DFT results

Compound & Space group & Method & Remark & Result \\
\hline
AlNi$_{4}$Ca$_{2}$Ge$_{3}$ & P-4m2 & r2SCAN meta-GGA & - & unit cell volume (Z = 1) 161.0 Å³ \\
La3CuGaSe7 & P63 & r²SCAN+rVV10 & - & unit cell volume (24 atoms) 605.5 Å³ \\
TiO$_{2}$(B) & C2/m & rigid-ion Morse (force field) & doubtful: it relaxed to a cell whose proportions differ from the given one's by over 8% & unit cell volume (24 atoms) 294.1 Å³ \\
Al$_{7}$Ag & Fm-3m & EAM (force field) & - & unit cell volume 532.8 Å³; number of formula units Z 4 \\
Mo$_{2}$WNbSe$_{8}$ & Pmm2 & PBE+D3(BJ) & - & unit cell volume 239.5 Å³; number of formula units Z 1 \\
AuHf$_{2}$ & I4/mmm & r2SCAN meta-GGA & - & unit cell volume 121.8 Å³; number of atoms in the cell 6; volume per atom 20.30 Å³ \\
Ag$_{2}$SeO$_{4}$ & Fddd & DFT (PBEsol) & doubtful: it relaxed to a cell whose proportions differ from the given one's by over 8% & unit cell volume 813.5 Å³; number of atoms in the cell 56 \\
CdMg$_{4}$Te$_{5}$ & P3m1 & PET-MAD-S 1.6 (machine-learned potential) & - & unit cell volume 681.8 Å³; number of formula units Z 2 \\
Zn$_{5}$Fe$_{2}$ & C2/m & r2SCAN meta-GGA & - & unit cell volume 186.9 Å³; number of formula units Z 2; volume per atom 13.35 Å³ \\
Ti4Ni15Cu & P4/mmm & r2SCAN meta-GGA & - & unit cell volume (Z = 1) 225.0 Å³ \\
TaTi$_{2}$N$_{3}$ & Immm & SevenNet-l3i5 (machine-learned potential) & - & unit cell volume (12 atoms) 120.5 Å³; volume per atom 10.04 Å³ \\
SiGeO$_{4}$ & I4$_{1}$md & rigid-ion Morse (force field) & - & unit cell volume 213.5 Å³; number of formula units Z 4 \\